Simulation summary

## I4/m Ba2CaWO6(110)/I-42d AgAlSe2(101)
r2SCAN+rVV10 results
separation work: 1.29 J m-2
shortest film–substrate distance: 1.73 Å
interfacial dipole energy: -3.49 eV

## orthorhombic calcium titanium oxide(100), top layer 2 O, then Ca, from the bulk band edges
r²SCAN results
surface ionization potential (IP): 6.8 eV

## C2Ge3Pb3 [Cm]
r²SCAN results
volume: 22 Å³/atom

## GeInS3 [C2/m], at 1 GPa
r2SCAN+D3(BJ) results
longest Ge–X distance (X = first-shell neighbor): 2.260 Å
volume change: -2.844 %

## Ge4Pt4Sr3 [Immm]
r²SCAN results
width of the hyperbolic region: 0.48 eV
mean interband ε″ (800–2500 nm): 32

## MoSe16W7 [P-6m2]
r2SCAN + spin-orbit coupling results
remark: The undoped crystal's own electrons and holes change the coefficient by 10 μV/K or more up to 10¹⁸ per cm³ at 900 K, and the second set's often at heavier doping and lower temperature too. Those values hang on the gap, and on giving electrons and holes the same relaxation time. r2SCAN usually makes a gap too narrow. HSE06 gives these bands a gap of 1.40 eV
a-axis electrical conductivity per relaxation time σ/τ of the undoped material at 600 K: 0.00032 ×10¹⁸ per Ω m s
a-axis electrical conductivity per relaxation time σ/τ of the undoped material at 900 K: 0.020 ×10¹⁸ per Ω m s
conductivity-to-relaxation-time ratio (undoped, c direction, 600 K): 0.00027 ×10¹⁸ per Ω m s
conductivity-to-relaxation-time ratio (undoped, c direction, 900 K): 0.013 ×10¹⁸ per Ω m s

## AgAsCu2Se4 [I-42m]
PET-MAD-S 1.6 (machine-learned potential) results
lowest zone-center optical phonon frequency (negative if imaginary): 29.35 cm⁻¹
average lattice thermal conductivity at room temperature: 1.325 W/m·K
lattice contribution to the thermal conductivity normal to the c axis at room temperature: 1.407 W/m·K
lattice contribution to the c-axis thermal conductivity at room temperature: 1.160 W/m·K
isotropic average of the lattice thermal conductivity tensor at room temperature in the absence of isotopic disorder: 1.328 W/m·K

## KNa2CeCl8 [P2/m]
r2SCAN+rVV10 shifted to the HSE06 gap results
direct optical absorption onset E_onset at 10 μm⁻¹: 1.82 eV
limiting efficiency of a 0.5-micrometre-thick solar cell based on the direct absorption spectrum: 26.6 %

## Ga5Ni4Rh [P4/mmm]
r²SCAN results
ε′(633 nm): 0.51
ε″(633 nm): 11

## C22H18Cr2HgO10 [P-1]
r2SCAN+rVV10 results
mean atoms-in-molecules (AIM) basin volume for Cr: 8.5 Å³
mean atoms-in-molecules (AIM) basin volume for Hg: 30.0 Å³
mean atoms-in-molecules (AIM) basin volume for H: 6.1 Å³
mean atoms-in-molecules (AIM) basin volume for C: 9.3 Å³
mean atoms-in-molecules (AIM) basin volume for O: 17.6 Å³

## CuTe2 [Pa-3]
r²SCAN results
⟨q_Bader⟩(Cu): 0.29 e
⟨q_Bader⟩(Te): -0.15 e

## gallium antimonate [Cmmm], conduction-band electrons
HSE06 + spin-orbit coupling results
thermoelectric power (TEP) at 600 K with doping of 1e+18 per cubic centimetre: -409 uV/K
thermoelectric power (TEP) at 600 K with doping of 1e+19 per cubic centimetre: -218 uV/K
thermoelectric power (TEP) at 600 K with doping of 1e+20 per cubic centimetre: -72 uV/K

## C2/m As2Te3(100)/P63mc GaN(10-10)
r2SCAN+rVV10 results
separation work: 0.38 J m-2
shortest film–substrate distance: 2.59 Å
interfacial dipole energy: -0.51 eV

## MnCo5Ni2 [I4/mmm]
MS-B86bl results
density of electronic states g(E) within roughly 0.2 eV on either side of the Fermi level: 0.511 states/eV per atom
spin polarisation of the electronic states near the Fermi level: -37.64 %
maximum local spin moment: 3.343 μB

## CuHgInTe3 [Cm]
r²SCAN results
ρ: 6.60 g/cm3
formation energy with respect to competing phases: 4 meV per atom
atomisation energy per atom: 2.57 eV/atom
DOS(E_F): 0.00 per eV per atom

## La2O4Zn [Pnma]
r²SCAN results
⟨q_Bader⟩(La): 2.14 e
⟨q_Bader⟩(Zn): 1.16 e
⟨q_Bader⟩(O): -1.36 e